DFT results

| crystal | symmetry | theory | E_f [eV per atom] |
|---|---|---|---|
| RbK2LaI6 | R3 | r2SCAN+rVV10 | -1.69 |